Computed values

Sr2CuO2(CO3) (I4/m) | r²SCAN and HSE06 | centre of the most intense infrared absorption band: 1492 cm-1 | IIR of the strongest band: 1878 km/mol | sum of IR intensities: 6139 km/mol | ωLO,max: 1580 cm-1
YMnGe (P4/nmm) | DFT (r2SCAN) | ε1 at 633 nm: 5.9 | imaginary permittivity ε″ at 633 nm: 23